Computed values

* amorphous Ta-Ti (49 at.% Ti, balance Ta): r²SCAN (remark: a learned potential made the glass; some cells are partly ordered) resistivity ρ at 300 K (Kubo-Greenwood) 150 μΩ·cm